Computed values

* indium gallium aluminum antimonide (InGa5AlSb7) (Cm), large pair separation: PBEsol energy of the pair relative to the two isolated defects -0.015 eV